Calculated properties

MgBr2(0001)/Pd3P2S8(0001) / r2SCAN+rVV10 with HSE06 band edges / valence band offset E_v(film) − E_v(substrate): -0.880 eV / conduction band offset E_c(film) − E_c(substrate): 2.06 eV
MnFe3As4 (space group Pm) / DFT (r2SCAN) / main component V_zz of the EFG tensor at Mn: -2.91 ×10²¹ V/m² / (V_xx − V_yy)/V_zz at the Mn site: 0.98 / Mn quadrupolar coupling constant C_Q (absolute value): 23.2 MHz / maximum manganese nuclear quadrupole resonance (NQR) frequency: 6.15 MHz